At the EAM (force field) level, Ta1 W1 (Cmmm) shows a cell volume V of 67.06 Å³ and a number of atoms in the cell of 4.